Computed values

- MgCdHg3Se5 (space group Imm2): LDA cell volume 550.1 Å³, number of formula units Z 2
- BaSrCu$_2$S$_2$F$_2$ (space group P4mm): PBEsol+U cell volume 140.7 Å³, number of formula units Z 1
- Zr$_6$Cr$_3$NiIr$_2$ (space group Cmmm): r2SCAN cell volume (24 atoms) 417.9 Å³, volume per atom 17.41 Å³
- MgGa$_2$S$_2$Se$_2$ (space group P1): r2SCAN cell volume (Z = 1) 167.5 Å³, volume per atom 23.92 Å³